Calculated properties

Task: estimate the r2SCAN+U result for CsAcMo₂O₇ [P4/mmm].
Answer: E_hull 0.0 meV/atom, mass density 6.46 g cm⁻³ and formation energy per atom including spin-orbit coupling -2.554 eV/atom

Q: What does r2SCAN+rVV10 give for Ba₂ScPaS₆ [P2₁/c]?
A: The E_hull is 0.0 meV/atom, the cohesive energy per atom is 5.67 eV/atom, the mass density is 4.74 g cm⁻³ and the formation energy per atom including spin-orbit coupling is -2.279 eV/atom.

Q: What does r2SCAN+rVV10 give for FrKSnS₃ [C2/m]?
A: The E_hull is 0.0 meV/atom, the mass density is 3.99 g cm⁻³ and the formation energy per atom including spin-orbit coupling is -1.108 eV/atom.

Q: What does r2SCAN give for SrScGa [P4/nmm]?
A: The E_hull is 8 meV/atom, the cohesive energy per atom is 3.35 eV/atom and the mass density is 3.91 g cm⁻³.

Q: What does r2SCAN give for ThNH [F-43m]?
A: The E_hull is 0.0 meV/atom, the cohesive energy per atom is 5.82 eV/atom, the mass density is 9.36 g cm⁻³ and the formation energy per atom including spin-orbit coupling is -1.466 eV/atom.

Task: estimate the r2SCAN+rVV10 result for Ag₃IBr₂ [Imm2].
Answer: E_hull 59 meV/atom, cohesive energy per atom 2.64 eV/atom, mass density 5.42 g cm⁻³ and formation energy per atom including spin-orbit coupling -0.312 eV/atom

Q: What does r2SCAN+rVV10 give for SnH₅C₂PO₃ [Cc]?
A: The E_hull is 17 meV/atom, the cohesive energy per atom is 4.50 eV/atom, the mass density is 2.84 g cm⁻³ and the formation energy per atom including spin-orbit coupling is -0.947 eV/atom.

Q: What does r2SCAN+rVV10 give for KCaAsS₄ [P2₁/m]?
A: The E_hull is 0.0 meV/atom, the cohesive energy per atom is 3.81 eV/atom and the mass density is 2.64 g cm⁻³.

Q: What does r2SCAN+rVV10 give for K₂CeCdS₄ [P2/m]?
A: The E_hull is 26 meV/atom, the cohesive energy per atom is 4.03 eV/atom and the mass density is 3.75 g cm⁻³.

Q: What does r2SCAN+U+rVV10 give for Cs₂SrCrI₆ [C2/m]?
A: The E_hull is 26 meV/atom, the mass density is 4.38 g cm⁻³ and the formation energy per atom including spin-orbit coupling is -1.453 eV/atom.

Q: What does r2SCAN+rVV10 give for rubidium magnesium iodide [Pnma]?
A: The E_hull is 0.0 meV/atom, the cohesive energy per atom is 2.83 eV/atom, the mass density is 4.40 g cm⁻³ and the formation energy per atom including spin-orbit coupling is -1.417 eV/atom.

Q: What does r2SCAN give for Cs₂HPO₃ [Pnma]?
A: The E_hull is 0.0 meV/atom, the cohesive energy per atom is 4.26 eV/atom and the mass density is 3.93 g cm⁻³.

Q: What does r2SCAN+U+rVV10 give for nickel(II) hydroxide [P3̄m1]?
A: The E_hull is 0.0 meV/atom and the mass density is 4.07 g cm⁻³.
As measured, Ni(OH)2 (P-3m1) has a density of 3850 kg/m³ (β).

Q: What does r2SCAN+rVV10 give for RbCrP2Se6S [C2]?
A: The E_hull is 4 meV/atom, the cohesive energy per atom is 3.37 eV/atom and the mass density is 3.96 g cm⁻³.

Task: estimate the r2SCAN+U result for Cs₂NiH₄F₁₀ [P2₁/c].
Answer: E_hull 0.0 meV/atom and mass density 3.55 g cm⁻³

Task: estimate the r2SCAN result for LiScGeO4 [Pnma].
Answer: E_hull 5 meV/atom, cohesive energy per atom 5.67 eV/atom and mass density 3.95 g cm⁻³

Task: estimate the r2SCAN+U+rVV10 result for ordered Rb₀.₅K₀.₅MnBr₃ [C2/c].
Answer: E_hull 75 meV/atom and mass density 3.39 g cm⁻³

Task: estimate the r2SCAN+rVV10 result for C12H22Au2Cl6F4P2 [C2/m].
Answer: E_hull 184 meV/atom, cohesive energy per atom 3.93 eV/atom, mass density 2.61 g cm⁻³ and formation energy per atom including spin-orbit coupling -0.385 eV/atom

Task: estimate the r2SCAN+U result for K₃NpO₂F₅ [I4₁/amd].
Answer: E_hull 0.0 meV/atom and mass density 4.20 g cm⁻³

Q: What does r2SCAN give for AuIrS₂ [P6₃/mmc]?
A: The E_hull is 0.0 meV/atom, the cohesive energy per atom is 4.55 eV/atom, the mass density is 9.79 g cm⁻³ and the formation energy per atom including spin-orbit coupling is -0.429 eV/atom.

Q: What does r2SCAN give for Sr₂Sb₂O₂S₃ [C2/m]?
A: The E_hull is 5 meV/atom, the cohesive energy per atom is 4.29 eV/atom, the mass density is 4.58 g cm⁻³ and the formation energy per atom including spin-orbit coupling is -1.699 eV/atom.

Task: estimate the r2SCAN result for Ba3Bi2O8 [R-3m].
Answer: E_hull 99 meV/atom, cohesive energy per atom 4.49 eV/atom, mass density 6.59 g cm⁻³ and formation energy per atom including spin-orbit coupling -1.859 eV/atom

Q: What does r2SCAN+U give for CuNiV4O12 [C2]?
A: The E_hull is 8 meV/atom and the mass density is 3.65 g cm⁻³.

Q: What does r2SCAN+rVV10 give for C₁₀H₈Cl₂N₂S₂Si [P1̄]?
A: The E_hull is 245 meV/atom, the cohesive energy per atom is 4.94 eV/atom and the mass density is 1.72 g cm⁻³.